Within SevenNet-0 (machine-learned potential), Na$_{2}$HOCl (P2$_{1}$/m, No. 11) is found to have a unit-cell volume (10 atoms) of 158.7 Å³.
Within r2SCAN, ZnHg3S2Se2 (C2) is found to have a unit-cell volume of 413.8 Å³, a number of formula units Z of 2 and a volume per atom of 25.86 Å³.
Ag$_{3}$Hg$_{2}$In (P2/c, No. 13) was studied in r2SCAN, where its unit-cell volume equals 236.9 Å³, its number of formula units Z equals 2 and its volume per atom equals 19.74 Å³.
Mn$_{2}$CoPd$_{9}$ (P4/mmm, No. 123) was studied in PET-OMat-S (machine-learned potential), where its unit-cell volume equals 178.4 Å³ and its number of formula units Z equals 1.
InGaN$_{2}$ (R3m, No. 160) was studied in r2SCAN, where its unit-cell volume (hexagonal axes) equals 162.1 Å³ and its number of formula units Z equals 3.
Ag$_{8}$BiZn$_{16}$Ga$_{7}$S$_{32}$ (I$\bar{4}$2m, No. 121) was studied in r²SCANh, where its unit-cell volume (128 atoms) equals 2674 Å³.
GdFe$_{2}$Ge$_{2}$ (I4/mmm, No. 139) was studied in PBEsol, where its unit-cell volume equals 156.6 Å³ and its number of formula units Z equals 2.
FeYAsS (P4/nmm, No. 129) was studied in SevenNet-l3i5 (machine-learned potential) (remark: doubtful: it relaxed to a cell whose proportions differ from the given one's by over 8%), where its unit-cell volume (8 atoms) equals 146.5 Å³.
Within CHGNet 0.3.0 (machine-learned potential), Sr$_{2}$Bi$_{2}$O$_{7}$ (Imma, No. 74) is found to have a unit-cell volume of 693.5 Å³ and a number of formula units Z of 4.
Within optB88-vdW, LuYZrTa (Pmm2, No. 25) is found to have a unit-cell volume (4 atoms) of 96.75 Å³.
CoCu7 (Fm-3m) was studied in TM (remark: not the ground state), where its unit-cell volume (32 atoms) equals 360.7 Å³.
Within r2SCAN, Ni$_{2}$Rh$_{3}$Ir$_{2}$ (P$\bar{1}$, No. 2) is found to have a unit-cell volume (Z = 1) of 91.42 Å³.
AgTe2Se (I4/mmm) was studied in PBEsol, where its unit-cell volume equals 197.7 Å³ and its number of formula units Z equals 2.
CaAu$_{3}$Si (I4mm, No. 107) was studied in r²SCAN+SOC, where its unit-cell volume (10 atoms) equals 200.0 Å³.
Ru$_{5}$Ni (P$\bar{6}$m2, No. 187) was studied in mBEEF, where its unit-cell volume equals 77.04 Å³ and its number of formula units Z equals 1.
Within PBEsol, B2 CuTi (Pm$\bar{3}$m, No. 221) is found to have a unit-cell volume (2 atoms) of 27.98 Å³.
Within r²SCAN+D3(BJ), Ba$_{2}$Sr$_{4}$ZrO$_{8}$ (I4/mmm, No. 139) is found to have a unit-cell volume of 554.3 Å³ and a number of formula units Z of 2.
α-Ti was studied in SevenNet-l3i5 (machine-learned potential), where its unit-cell volume (2 atoms) equals 34.74 Å³.
L12 ScGa$_{3}$ (Pm$\bar{3}$m, No. 221) was studied in PBEsol, where its unit-cell volume (4 atoms) equals 66.37 Å³.
V$_{6}$FeSi (Pm$\bar{3}$, No. 200) was studied in r2SCAN, where its unit-cell volume (Z = 1) equals 100.8 Å³ and its volume per atom equals 12.60 Å³.
NaTl3F4 (R-3m) was studied in PBE, where its unit-cell volume (hexagonal axes) equals 485.5 Å³, its number of formula units Z equals 3 and its volume per atom equals 20.23 Å³.
iseite (Mn$_{2}$Mo$_{3}$O$_{8}$) was studied in MS2, where its unit-cell volume (Z = 2) equals 295.1 Å³.
Cd$_{2}$TiTe$_{4}$ (I$\bar{4}$, No. 82) was studied in r²SCAN+rVV10, where its unit-cell volume equals 472.4 Å³ and its number of atoms in the cell equals 14.
Within PBE, AgPtCu2Al8 (C222) is found to have a unit-cell volume of 385.5 Å³ and a number of formula units Z of 2.
Within r2SCAN, NaCu2NbS4 (Ama2) is found to have a unit-cell volume (32 atoms) of 765.1 Å³.
Within r2SCAN, Nb$_{3}$Co (Fm$\bar{3}$m, No. 225) is found to have a unit-cell volume of 253.9 Å³ and a number of formula units Z of 4.
Within r2SCAN, Ca$_{3}$Ni$_{6}$Sb$_{4}$As$_{2}$ (Immm, No. 71) is found to have a unit-cell volume (Z = 2) of 565.2 Å³.
Within PBEsol, EuOH (R$\bar{3}$m, No. 166) is found to have a unit-cell volume (hexagonal axes, Z = 6) of 237.8 Å³.
Within PET-MAD-S 1.6 (machine-learned potential), W$_{3}$Pd$_{2}$GeSi$_{3}$ (Fmm2, No. 42) (remark: doubtful: it relaxed to a cell whose proportions differ from the given one's by over 8%) is found to have a unit-cell volume of 521.1 Å³, a number of atoms in the cell of 36 and a volume per atom of 14.47 Å³.
Co$_{3}$NiSi$_{8}$ (Cmmm, No. 65) was studied in MACE-MPA-0 (machine-learned potential), where its unit-cell volume equals 313.0 Å³ and its number of formula units Z equals 2.
Within r2SCAN, MgTaO (Cm, No. 8) is found to have a unit-cell volume (Z = 52) of 1920 Å³.
Within PBE, TiTaO$_{4}$ (R$\bar{3}$m, No. 166) is found to have a unit-cell volume (hexagonal axes, Z = 3) of 182.6 Å³ and a volume per atom of 10.14 Å³.